Crystal, Space group, Theory, Result
CrSi2-type Ge2Nb, -, r2SCAN, shear modulus 116 GPa; elastic modulus 278 GPa
cubic Mn7O12Sr, #204, r2SCAN, shear modulus 91 GPa; elastic modulus 238 GPa
orthorhombic Al4Ba2CuPd, #38, r2SCAN, shear modulus 30.7 GPa; elastic modulus 76.9 GPa; Poisson's ratio (μ) 0.25; D_calc 4.73 g/cm3; inverse volume compressibility 50.8 GPa; universal anisotropy index (5G_V/GR + KV/KR − 6) 0.65
Cu2Te2O5Br2, P-4, r2SCAN, shear modulus 18.7 GPa; elastic modulus 47.1 GPa; Poisson's ratio (μ) 0.26; D_calc 5.18 g/cm3; inverse volume compressibility 28.2 GPa; universal anisotropy index (5G_V/GR + KV/KR − 6) 1.4